Crystal	Space group	Theory	Volume of the conventional unit cell [Å³]	Number of atoms in the cell
ZrVNbN3	#156	hybrid DFT (HSE06)	61.49	6